First-principles data

When H_i in Na3Sn2ClF6 (R-3c, rhombohedral) is calculated with r²SCAN with HSE06 band edges, the emission width at 300 K (hole capture at charge 0) is 0.65 eV.

When Va_Sr in Sr2Bi2O2S3 (C2/m, monoclinic) is calculated with r²SCAN with HSE06 band edges, the emission width at 300 K (electron capture at charge +4) is 0.40 eV.

When interstitial H in HoAsO4 (I41/amd) is calculated with r²SCAN with HSE06 band edges, the emission width at 300 K (hole capture at charge -1) is 0.74 eV.

When interstitial H in GaVO4 (Cmcm) is calculated with r²SCAN with HSE06 band edges, the emission width at 300 K (hole capture at charge 0) is 0.68 eV.

We ran r²SCAN with HSE06 band edges on Va_O in tetragonal scheelite BiVO4 (I4_1/a, tetragonal) (remark: further charges may be stable) and found that its emission width at 300 K (hole capture at charge +1) is 0.64 eV.

We ran r²SCAN+rVV10 with HSE06 band edges on Li on Sr's site in SrSbS2F (P-1) (site 2i at 0.23 0.48 0.11) (remark: further charges may be stable) and found that its emission width at 300 K (electron capture at charge 0) is 0.47 eV.

When As_Ga in Ga4Sb3As (I-42m, tetragonal) is calculated with r²SCAN+rVV10 with HSE06 band edges (remark: further charges may be stable), the emission width at 300 K (electron capture at charge +1) is 0.18 eV.

When Va_O in Ba2YHO3 (P4/nmm, tetragonal) (site 2c at 0.25 0.25 0.92) is calculated with r²SCAN with HSE06 band edges (remark: further charges may be stable), the emission width at 300 K (hole capture at charge +1) is 0.64 eV.

When Ce_Lu in RbLuO2 (R-3m, rhombohedral) is calculated with r²SCAN with HSE06 band edges, the emission width at 300 K (hole capture at charge 0) is 0.64 eV.

When Se vacancy in Ga2SiSe (I-42d) is calculated with r²SCAN with HSE06 band edges (remark: further charges may be stable), the emission width at 300 K (electron capture at charge +2) is 0.25 eV.

When Ge_N in BeGeN2 (Pna2_1, orthorhombic) (site 4a at 0.09 0.63 0.39) is calculated with r²SCAN with HSE06 band edges (remark: further charges may be stable), the emission width at 300 K (hole capture at charge -1) is 0.58 eV.

When Va_Sr in Sr2GaTaO6 (I4/m, tetragonal) is calculated with r²SCAN with HSE06 band edges (remark: further charges may be stable), the emission width at 300 K (electron capture at charge -1) is 0.70 eV.

When interstitial Cr in rhombohedral Sb2Te3 (R-3m) is calculated with HSE (remark: further charges may be stable), the emission width at 300 K (electron capture at charge +2) is 0.16 eV.

When Y on Th's site in SrThBr6 (Pmma) is calculated with r²SCAN+rVV10 with HSE06 band edges (remark: further charges may be stable), the emission width at 300 K (electron capture at charge 0) is 0.56 eV.

When Al_Ge in double perovskite La2MgGeO6 is calculated with r²SCAN with HSE06 band edges, the emission width at 300 K (electron capture at charge 0) is 0.72 eV.

When S_Ga in Bi3GaS6 (Cmc2_1, orthorhombic) is calculated with r²SCAN+rVV10 with HSE06 band edges, the emission width at 300 K (electron capture at charge 0) is 0.32 eV.

We ran r²SCAN with HSE06 band edges on La on Sc's site in La2ScAlO6 (P21/c) (remark: further charges may be stable) and found that its emission width at 300 K (electron capture at charge +1) is 0.75 eV.

When As vacancy in InAl2As3 (Cc) (site 4a at 0.14 0.09 0.39) is calculated with r²SCAN+rVV10 with HSE06 band edges, the emission width at 300 K (electron capture at charge 0) is 0.38 eV.

We ran HSE on N on O's site in GaAlO3 (R32) (site 9e at 0.71 0 0.5) (remark: further charges may be stable) and found that its emission width at 300 K (electron capture at charge 0) is 0.78 eV.

When Li_Ca in BaCa2MgSi2O8 (P-3, trigonal) is calculated with r²SCAN with HSE06 band edges (remark: further charges may be stable), the emission width at 300 K (electron capture at charge 0) is 0.78 eV.

When Sn_In in BiInSe3 (R3m, rhombohedral) is calculated with r²SCAN+rVV10 with HSE06 band edges, the emission width at 300 K (hole capture at charge 0) is 0.29 eV.

When interstitial H in Cu3TaTe4 (P-43m) is calculated with r²SCAN+rVV10 with HSE06 band edges, the emission width at 300 K (hole capture at charge -1) is 0.20 eV.

When interstitial O in scheelite-type ScVO4 (I41/a) is calculated with r²SCAN with HSE06 band edges, the emission width at 300 K (hole capture at charge -2) is 0.63 eV.

When F_S in BaAgSF (P4/nmm, tetragonal) is calculated with r²SCAN with HSE06 band edges (remark: further charges may be stable), the emission width at 300 K (hole capture at charge -1) is 0.44 eV.

When Zr on La's site in La(CN2)Cl (P21/m) is calculated with r²SCAN with HSE06 band edges, the emission width at 300 K (hole capture at charge 0) is 0.62 eV.

When Mg vacancy in MgBe2S3 (Cc) is calculated with r²SCAN with HSE06 band edges (remark: further charges may be stable), the emission width at 300 K (electron capture at charge -1) is 0.42 eV.

We ran DD-RSH-CAM on Ru_i in t-ZrO2 (remark: further charges may be stable) and found that its emission width at 300 K (electron capture at charge +3) is 0.66 eV.

We ran r²SCAN with HSE06 band edges on N_S in AgCuIn2S4 (I-42m, tetragonal) (remark: further charges may be stable) and found that its emission width at 300 K (electron capture at charge 0) is 0.23 eV.

We ran r²SCAN+rVV10 with HSE06 band edges on Al_As in K3AlAs2 (P-1, triclinic) (site 2i at 0.3 0.66 0.81) and found that its emission width at 300 K (hole capture at charge -1) is 0.29 eV.

When Mn_Pt in PtF4 (Fdd2, orthorhombic) is calculated with r²SCAN with HSE06 band edges, the emission width at 300 K (hole capture at charge -1) is 0.44 eV.

When Pm_Ag in AgZn3GaS5 (P1, triclinic) (site 1a at 0 0 0) is calculated with r²SCAN with HSE06 band edges (remark: further charges may be stable), the emission width at 300 K (hole capture at charge +1) is 0.28 eV.

When F_O in TbTaO4 (C2/c, monoclinic) (site 8f at 0.16 0.29 0.66) is calculated with r²SCAN with HSE06 band edges, the emission width at 300 K (hole capture at charge 0) is 0.69 eV.